Calculated properties

## orthorhombic IrSbTe in Pmn21
r²SCAN+rVV10 results
total spin moment: 0.00 μB/formula unit

## orthorhombic Cs3(OH)3·2H2O in Amm2
r2SCAN results
net moment per formula unit: 0.00 μB

## CuV4AlTe8 in P-42m
PBEsol results
remark: another spin order may be lower
total magnetic moment: 8.00 μB/formula unit

## orthorhombic ZrRh2Pd2 in Cmmm
r2SCAN results
total magnetic moment: 0.00 μB per formula unit

## monoclinic Cd2SiTe4 in Pc
r²SCAN+rVV10 results
total magnetic moment: 0.00 μB per formula unit

## monoclinic Ba2CuTe3 in P21/c
r2SCAN results
total spin moment per formula unit: 0.00 μB

## monoclinic Ba2Cu2USe6 in C2/m
r²SCAN+rVV10 results
net moment per formula unit: 0.00 μB

## monoclinic KCr3F9 in C2/c
r²SCAN+U results
total magnetic moment per formula unit: 0.00 μB

## orthorhombic LuCrO3 in Pnma
RPBE+U results
remark: not the ground state
net magnetic moment per f.u.: 3.0 Bohr magnetons

## orthorhombic LiRh2O4 in Pmn21
r2SCAN results
remark: the magnetic order is undecided
magnetic moment per formula unit: 0.88 μB

## RbAlTi3O8 in Amm2
r2SCAN results
total spin moment: 0.00 μB per formula unit

## hexagonal Sn5W8O22 in P63/m
r²SCAN+U results
net magnetic moment: 0.00 μB per formula unit

## tetragonal TaMnPd2 in I4/mmm
PBEsol results
remark: not the ground state
total spin moment: 2.63 μB/formula unit

## spinel Ni2GeO4
PBE results
remark: other calculations of this phase find no net moment
net moment: 4.00 μB/formula unit

## orthorhombic Ca7Cu8NiO16 in Fmm2
HSE06 results
total magnetic moment: 0.00 μB per formula unit

## trigonal Ti3PO2 in P-3m1
r2SCAN results
magnetic moment: 0.00 μB per formula unit

## cubic GeMo4S8 in F-43m
r²SCAN+rVV10 results
magnetic moment: 0.00 μB/formula unit

## cubic ZrIrCo4 in F-43m
PBEsol results
remark: another spin order may be lower
magnetic moment: 6.00 μB/formula unit

## L12 HfPt3 in Pm-3m
r2SCAN results
magnetic moment: 0.00 μB/formula unit

## orthorhombic CdZn2MoN4 in Pmn21
r2SCAN results
total spin moment: 0.00 μB per formula unit

## CoTeO4 in P21/c
r2SCAN results
magnetic moment: 0.00 μB/formula unit

## trigonal Mn2FePtNi2 in P3m1
WC results
remark: another spin order may be lower
magnetic moment: 11.43 μB per formula unit

## perovskite KCuF3 in I4/mcm
rev-vdW-DF2 results
remark: in its own antiferromagnetic order
total spin moment: 0.00 μB/formula unit

## orthorhombic ZrFeNi2Pd2 in Imm2
LAK results
remark: another spin order may be lower
magnetic moment: 3.86 μB per formula unit